When K2GeBr6 (I4/m) is calculated with DFT-PBEsol, the unit-cell volume is 541.3 Å³ and the number of atoms in the cell is 18.

When MnSnO4 (I4_1md) is calculated with r2SCAN+U, the cell volume V is 256.8 Å³ and the number of atoms in the cell is 24.

When LiMg2CoO4 (Cmmm) is calculated with r2SCAN+rVV10, the volume of the unit cell (16 atoms) is 137.0 Å³.

We ran DFT (r2SCAN) on Rb3VSeTe3 (R3m) and found that its volume of the conventional unit cell (hexagonal axes, 24 atoms) is 980.9 Å³.

When BaCu(CO3)F2 (P6_3/m) is calculated with r2SCAN+rVV10, the volume of the conventional unit cell (16 atoms) is 193.9 Å³.

We ran PET-OMat-S (machine-learned potential) on CrSi2-type TaGe2 and found that its volume of the conventional unit cell (Z = 3) is 148.2 Å³.

We ran DFT-PBEsol on Nb2PbO6 (C2/c) and found that its unit cell volume is 469.4 Å³ and its number of atoms in the cell is 36.

We ran DFT-PBE on VTaC2 (P-6) and found that its volume of the unit cell (Z = 3) is 132.1 Å³.

When MgIn6Sn2 (P-3m1) is calculated with SevenNet-0 (machine-learned potential) (remark: doubtful: it relaxed to a cell whose proportions differ from the given one's by over 8%), the unit cell volume is 242.5 Å³ and the number of formula units Z is 1.

We ran DFT (r2SCAN) on YPdGa (Pnma) and found that its unit cell volume is 235.2 Å³, its number of atoms in the cell is 12 and its volume per atom is 19.60 Å³.

When Ti3Nb3Al2C4 (P3m1) is calculated with DFT-PBEsol, the unit cell volume (Z = 1) is 152.8 Å³ and the volume per atom is 12.73 Å³.

When Ta3Ga2 (P4/mbm) is calculated with DFT (r2SCAN), the unit-cell volume is 164.5 Å³ and the number of formula units Z is 2.

We ran DFT (r2SCAN) on Zr5Ge2Sb2 (Cmce) and found that its cell volume V is 770.4 Å³ and its number of atoms in the cell is 36.

When Y2AgGa (P4/mmm) is calculated with MACE-MPA-0 (machine-learned potential), the unit cell volume (Z = 1) is 94.59 Å³.

We ran DFT (r2SCAN) on InAlGa2As3Sb (Cm) and found that its volume of the conventional unit cell (16 atoms) is 410.3 Å³.

We ran DFT (r2SCAN) on NaCaLaBr6 (P3) and found that its conventional cell volume (9 atoms) is 254.7 Å³ and its volume per atom is 28.30 Å³.

When L12 PdAu3 (Pm-3m) is calculated with hybrid DFT (HSE06), the unit cell volume (4 atoms) is 67.08 Å³ and the volume per atom is 16.77 Å³.

We ran MACE-MPA-0+D3(BJ) (machine-learned potential) on HfTiO4 (Pmmm) and found that its unit-cell volume is 138.7 Å³, its number of atoms in the cell is 12 and its volume per atom is 11.55 Å³.

When HfNbGe2 (Imm2) is calculated with HSE03, the unit-cell volume is 154.2 Å³, the number of atoms in the cell is 8 and the volume per atom is 19.27 Å³.

When Ca2RhGe2 (C2/m) is calculated with DFT (r2SCAN), the volume of the conventional unit cell (Z = 4) is 429.8 Å³.

We ran r2SCAN+rVV10 on Mg2OSe (P4/nmm) and found that its cell volume (8 atoms) is 120.8 Å³.

We ran DFT (r2SCAN) on Fe3Ni8 (Cmmm) and found that its conventional cell volume (Z = 4) is 478.7 Å³.

When mu-phase Ta7Ni6 is calculated with MACE-MPA-0 (machine-learned potential), the volume of the conventional unit cell (hexagonal axes, Z = 3) is 570.6 Å³ and the volume per atom is 14.63 Å³.

When Al3PAs2 (Imm2) is calculated with PET-OMAD-S (machine-learned potential), the cell volume V (12 atoms) is 264.3 Å³.